DFT results

With vdW-DF-cx, we obtain for VReS3Te in P3m1 (remark: another spin order may be lower) a magnetic moment of 0.61 μB/formula unit.